Simulation summary

compound & space group & functional & width of the photon-energy range with hyperbolic dispersion [eV] & mean ε2 over 800–2500 nm (interband only, no Drude term) \\
\hline
Ni$_{3}$IrB$_{2}$ (nickel iridium boride) & C2/m, monoclinic & r2SCAN meta-GGA & 0.00 & 39 \\
Ni2PdAs & Cmcm & r2SCAN meta-GGA & 0.00 & 37 \\
TiNi12Si3 & P4/mmm & r2SCAN meta-GGA & 0.00 & 53 \\
Ni$_{7}$Si$_{2}$Sb & I4/mmm, tetragonal & r2SCAN meta-GGA & 0.00 & 39 \\
TaSeS & P3m1, trigonal & r2SCAN+rVV10 & 0.12 & 11 \\
InGaBi intermetallic & P2$_{1}$/m, monoclinic & r2SCAN+rVV10 & 0.00 & 66 \\
Sc2Ru3Al & P63/mmc & r2SCAN meta-GGA & 0.00 & 52 \\
BaSc$_{4}$In$_{5}$ intermetallic & P4/mmm, tetragonal & r2SCAN meta-GGA & 0.00 & 35 \\
V$_{6}$WMo$_{5}$ intermetallic & Immm, orthorhombic & r2SCAN meta-GGA & 0.00 & 32 \\
Ni$_{2}$PtZn$_{2}$ intermetallic & C2/m, monoclinic & r2SCAN meta-GGA & 0.00 & 41 \\
Ag5Te3 & I4/mcm & r2SCAN+rVV10 & 0.33 & 2.1 \\
BaFe$_{2}$C$_{2}$ (barium iron carbide) & I4/mmm, tetragonal & r2SCAN meta-GGA & 0.00 & 24 \\